Ta2Nb2CN3 in Pm, monoclinic was studied in r²SCAN+D3(BJ)-ATM, where its unit cell volume equals 87.19 Å³, its number of atoms in the cell equals 8 and its volume per atom equals 10.90 Å³.